Zn2SiO4 in I-42d
functional: DD-r²SCANH with spin-orbit coupling
excess of the least direct gap over the band gap by DD-r2SCANH: 0.07 eV

Al2CS in Pna21
functional: DD-r²SCANH
excess of the least direct gap over the band gap by DD-r2SCANH: 0.00 eV

Sb2S3 in R-3m
functional: DD-r²SCANH with spin-orbit coupling
excess of the least direct gap over the band gap by DD-r2SCANH: 0.00 eV